First-principles data

DFT-r2SCAN predicts that Sn₄C (space group P6/m) has a unit cell volume of 1716 Å³ and a number of formula units Z of 14.

r2SCAN+rVV10 predicts that Ba2CdAs2 (space group Cmc21) has a unit cell volume of 645.0 Å³, a number of atoms in the cell of 20 and a volume per atom of 32.25 Å³.

DFT-r2SCAN predicts that Pd₃Pb₂Te (space group Cmcm) has a cell volume V (Z = 4) of 526.6 Å³.

PBE+SOC predicts that NaLiBa2Pd2H6 (space group P-3m1) has a unit cell volume of 187.2 Å³ and a number of formula units Z of 1.

DFT-r2SCAN predicts that Sr3In2P4 (space group Pnnm) has a unit cell volume (18 atoms) of 487.3 Å³.

r2SCAN+rVV10 predicts that Cu₂TiO₃(SeO₃) (space group P1̄) has a cell volume (40 atoms) of 474.4 Å³.

r2SCAN+rVV10 predicts that BaPd₂Sb₂ (space group I4/mmm) has a cell volume of 245.8 Å³, a number of formula units Z of 2 and a volume per atom of 24.58 Å³.

DFT-PBEsol predicts that HfWO₄ (space group I4̄m2) has a cell volume V of 148.2 Å³, a number of atoms in the cell of 12 and a volume per atom of 12.35 Å³.

rev-vdW-DF2 predicts that LaGeTe₃ (space group P3̄1m) has a cell volume V of 363.9 Å³ and a number of formula units Z of 2.

DFT-r2SCAN predicts that MoPt₄ (space group I4/m) has a cell volume V (10 atoms) of 151.9 Å³.

GAM gives SrPdAuSiGe (space group C2) a unit cell volume (Z = 2) of 204.4 Å³ and a volume per atom of 20.44 Å³.

EAM (force field) predicts that Fe₄PtNi₅ (space group P2/m) has a cell volume V (Z = 1) of 113.2 Å³.

DFT-PBE predicts that 2-MnP4 (space group P-1) has a cell volume (10 atoms) of 146.5 Å³ and a volume per atom of 14.65 Å³.

MACE-MPA-0 (machine-learned potential) predicts that V₅Mo₄ (space group I4/mmm) has a unit cell volume of 261.4 Å³ and a number of atoms in the cell of 18.

DFT-PBEsol gives hexagonal close-packed ruthenium a conventional cell volume of 26.65 Å³ and a number of atoms in the cell of 2.

DFT-r2SCAN gives CdIn₂SnO₆ (space group R3) a cell volume V (hexagonal axes, Z = 3) of 385.5 Å³ and a volume per atom of 12.85 Å³.